Simulation summary

formula & space group & system & theory & volume at 300 K by SCPH in a learned potential [Å³ per atom] & vibrational entropy at 300 K by SCPH in a learned potential [J/(mol K)] \\
\hline
Sr$_{2}$Y$_{2}$P$_{3}$H & R$\bar{3}$m, no. 166 & temperature: 300 & PET-OMat, anharmonic (SCPH), at 300 K, on a structure that the potential relaxed and DFT didn't & 24.90 & 240.0 \\
MgSn$_{4}$Te$_{5}$ & I4/m, no. 87 & temperature: 300 & PET-OMAD, anharmonic (SCPH), at 300 K (on a structure that the potential relaxed and DFT didn't) & 30.55 & 483 \\
ordered Mg$_{0.5}$Cd$_{0.5}$Ni$_{3}$N & Fm$\bar{3}$m, no. 225 & temperature: 300 & PET-OMat, anharmonic (SCPH), at 300 K, on a structure that the potential relaxed and DFT didn't & 11.38 & 136.0 \\
Mo$_{2}$NH & R$\bar{3}$m, no. 166 & temperature: 300 & PET-OMAD, anharmonic (SCPH), at 300 K, on a structure that the potential relaxed and DFT didn't & 9.19 & 60.0 \\